With r2SCAN, we obtain for intermetallic Ti2Pd4Au3 [C2/m] an interband part of Im ε(ω) at a photon energy of 3 eV of 33 and an interband part of Im ε(ω) at a photon energy of 5 eV of 5.3.
With r2SCAN, we obtain for YScInGa [F-43m] an interband part of Im ε(ω) at a photon energy of 0.5 eV of 13, an interband part of Im ε(ω) at a photon energy of 0.75 eV of 21, an interband part of Im ε(ω) at a photon energy of 1 eV of 34, an interband part of Im ε(ω) at a photon energy of 1.25 eV of 46, an interband part of Im ε(ω) at a photon energy of 1.5 eV of 33 and an interband part of Im ε(ω) at a photon energy of 2 eV of 25.
Calculations on intermetallic Sc2AgIn [P4/mmm] with r2SCAN yield an interband part of Im ε(ω) at a photon energy of 0.5 eV of 27, an interband part of Im ε(ω) at a photon energy of 0.75 eV of 23, an interband part of Im ε(ω) at a photon energy of 1 eV of 20, an interband part of Im ε(ω) at a photon energy of 1.25 eV of 28, an interband part of Im ε(ω) at a photon energy of 1.5 eV of 23 and an interband part of Im ε(ω) at a photon energy of 2 eV of 15.